## KTl$_2$AlF$_6$ [Fm$\bar{3}$m]
r²SCAN results
Al 3p electron count per atom (filled states): 0.5
occupied Al 3p band center relative to the valence band maximum: -3.55 eV
F 2p electron count per atom (filled states): 5.7
occupied F 2p band center relative to the valence band maximum: -2.13 eV

## Ba$_2$ScSnTe$_5$ [Cmc2$_1$]
r2SCAN+rVV10 results
Ba 5p electron count per atom (filled states): 6.0
barycentre of the filled part of the Ba 5p band referenced to the Fermi energy: -13.82 eV
Sc 3d electron count per atom (filled states): 1.6
barycentre of the filled part of the Sc 3d band referenced to the Fermi energy: -2.56 eV
Sn 5s electron count per atom (filled states): 1.7
barycentre of the filled part of the Sn 5s band referenced to the Fermi energy: -7.10 eV